[PBEsol] monoclinic Y-Cu-Al compound Y2Cu3Al2 (C2/m): conventional cell volume (Z = 2) = 248.2 Å³, volume per atom = 17.73 Å³
[r2SCAN+rVV10] triclinic Cs3Zn4Sb5O18 (P-1): cell volume = 931.2 Å³, number of atoms in the cell = 60
[PBEsol] monoclinic Al5InSbAs4P (Cm): unit-cell volume (Z = 2) = 579.0 Å³
[r²SCAN] orthorhombic calcium silver silicide (CaAgSi) (Pnma): unit cell volume (Z = 4) = 248.0 Å³, volume per atom = 20.67 Å³
[PET-MAD-S 1.6 (machine-learned potential)] trigonal Sr2NH (strontium nitride hydride) (P-3m1): unit-cell volume = 79.48 Å³, number of formula units Z = 1
[PBEsol] MgZnO2 (P4/mmm): volume of the conventional unit cell = 38.24 Å³, number of atoms in the cell = 4
[HSE06] orthorhombic BaAu2GeS2Se2 (P21212): cell volume = 436.0 Å³, number of formula units Z = 2, volume per atom = 27.25 Å³
[MACE-MPA-0 (machine-learned potential)] tetragonal Sc5N4P (I4/m): cell volume = 257.8 Å³, number of atoms in the cell = 20
[SevenNet-0 (machine-learned potential)] monoclinic magnesium zinc oxide (Mg5ZnO6) (C2/m): unit cell volume = 233.5 Å³, number of formula units Z = 2
[BLYP] SrMgZn2 (R-3m): volume of the conventional unit cell (hexagonal axes) = 322.9 Å³, number of formula units Z = 3
[MACE-MPA-0 (machine-learned potential)] rhombohedral Sc2NO (R-3m): volume of the conventional unit cell (hexagonal axes, 12 atoms) = 135.7 Å³, volume per atom = 11.31 Å³
[r2SCAN+rVV10] K2FeSiO4 (I-4): unit cell volume = 235.4 Å³, number of atoms in the cell = 16